- TaO$_{2}$(100)/Bi$_{2}$Te$_{3}$(0001) stack: r2SCAN+rVV10 (remark: this method failed a lab check: work of separation) work of separation W$_{sep}$ 0.217 J/m²
- Pm-3m MgAg(111) on Imma SiB3(110): r2SCAN+rVV10 (remark: this method failed a lab check: work of separation) work of separation W$_{sep}$ 2.21 J/m²
- GaAs(100)/orthorhombic CaSnO$_{3}$(010) stack, fit 3: r2SCAN+rVV10 work of separation W$_{sep}$ 1.60 J/m², shortest interatomic distance across the interface 1.94 Å, interface dipole 0.162 eV
- Ca$_{2}$Si(001)/NaCl(100) stack: r2SCAN+rVV10 work of separation W$_{sep}$ 0.482 J/m², shortest interatomic distance across the interface 2.84 Å, interface dipole 0.607 eV
- Th(111)/AlGaN$_{2}$(010) [wurtzite (10-10)] stack: r2SCAN+rVV10 (remark: this method failed a lab check: work of separation) work of separation W$_{sep}$ 2.69 J/m²
- KF(100)/MoO$_{3}$(100) stack: r2SCAN+rVV10 work of separation W$_{sep}$ 0.164 J/m², shortest interatomic distance across the interface 2.83 Å, interface dipole -0.198 eV
- Rh(110)/Zr$_{2}$Se(100) stack: r2SCAN+rVV10 work of separation W$_{sep}$ 3.62 J/m², shortest interatomic distance across the interface 2.30 Å, ΔΦ (Rh relative to Zr$_{2}$Se) 0.780 eV
- P63/mmc WS2(0001) on Pnma GdGaO3(110): r2SCAN+rVV10 work of separation W$_{sep}$ 0.44 J/m², shortest interatomic distance across the interface 2.86 Å, interface dipole -0.20 eV
- CaTe(100)/LiO(10-12) stack: r2SCAN+rVV10 work of separation W$_{sep}$ 0.82 J/m², shortest interatomic distance across the interface 2.03 Å, interface dipole -0.62 eV
- Hf(0001)/HfS$_{2}$(0001) stack: r2SCAN+rVV10 (remark: this method failed a lab check: work of separation) work of separation W$_{sep}$ 1.93 J/m²
- t-ZrO$_{2}$(001)/CaO$_{2}$(001) stack: r2SCAN+rVV10 work of separation W$_{sep}$ 0.68 J/m², shortest interatomic distance across the interface 2.16 Å, interface dipole 0.81 eV
- film of Ir(001) on TiO$_{2}$(100) (rutile type): r2SCAN+rVV10 (remark: this method failed a lab check: a work of adhesion's change between two substrates) work of separation W$_{sep}$ 1.31 J/m², effective work of adhesion min(W$_{sep}$, 2γ_metal) 1.31 J/m², equilibrium wetting angle θ$_{eq}$ 129 deg
- Nb$_{5}$Se$_{4}$(110)/Ti$_{5}$Se$_{4}$(110) stack, fit 2: r2SCAN+rVV10 work of separation W$_{sep}$ 1.18 J/m², shortest interatomic distance across the interface 2.44 Å, ΔΦ (Nb$_{5}$Se$_{4}$ relative to Ti$_{5}$Se$_{4}$) 0.275 eV
- FeRh(110)/CuTe(001) stack: r2SCAN+rVV10 work of separation W$_{sep}$ 1.42 J/m², shortest interatomic distance across the interface 2.66 Å, ΔΦ (FeRh relative to CuTe) 0.285 eV
- CaZn$_{2}$P$_{2}$(10-11)/SnO$_{2}$(100) stack: r2SCAN+rVV10 work of separation W$_{sep}$ 0.819 J/m², shortest interatomic distance across the interface 2.08 Å, interface dipole -1.68 eV
- Pbam Y4C5(110) on P-3m1 PdTe2(0001): r2SCAN+rVV10 work of separation W$_{sep}$ 1.42 J/m², shortest interatomic distance across the interface 2.91 Å, ΔΦ (Y$_{4}$C$_{5}$ relative to PdTe$_{2}$) -1.19 eV
- P-3m1 MgI2(0001) on P-3m1 HfS2(0001): r2SCAN+rVV10 work of separation W$_{sep}$ 0.202 J/m², shortest interatomic distance across the interface 3.70 Å, interface dipole -0.110 eV
- LaGa$_{2}$(10-12)/NbO(100) stack: r2SCAN+rVV10 work of separation W$_{sep}$ 2.60 J/m², shortest interatomic distance across the interface 2.66 Å, ΔΦ (LaGa$_{2}$ relative to NbO) 0.815 eV
- monoclinic MoO$_{2}$(10-1)/YGe(010) stack: r2SCAN+rVV10 work of separation W$_{sep}$ 2.20 J/m², shortest interatomic distance across the interface 2.11 Å, ΔΦ (MoO$_{2}$ relative to YGe) 3.61 eV
- film of Cd(0001) on spinel-structured ZnAl$_{2}$O$_{4}$(001): r2SCAN+rVV10 (remark: this method failed a lab check: a work of adhesion's change between two substrates) work of separation W$_{sep}$ 0.51 J/m², effective work of adhesion min(W$_{sep}$, 2γ_metal) 0.51 J/m², equilibrium wetting angle θ$_{eq}$ 84 deg
- cubic ZnS(110)/La$_{2}$Zr$_{2}$O$_{7}$(110) stack: r2SCAN+rVV10 work of separation W$_{sep}$ 0.769 J/m², shortest interatomic distance across the interface 1.97 Å, interface dipole 1.63 eV
- AlInAs$_{2}$(112) [zincblende (110)]/InGaN$_{2}$(100) [wurtzite (11-20)] stack: r2SCAN+rVV10 work of separation W$_{sep}$ 1.48 J/m², shortest interatomic distance across the interface 1.87 Å, interface dipole 0.771 eV
- ZnGa$_{2}$O$_{4}$(110)/cubic CdS(110) stack: r2SCAN+rVV10 work of separation W$_{sep}$ 1.10 J/m², shortest interatomic distance across the interface 2.26 Å, interface dipole 0.54 eV
- Sc$_{3}$InN(100)/As$_{2}$Te$_{3}$(201) stack: r2SCAN+rVV10 (remark: this method failed a lab check: work of separation) work of separation W$_{sep}$ 2.20 J/m²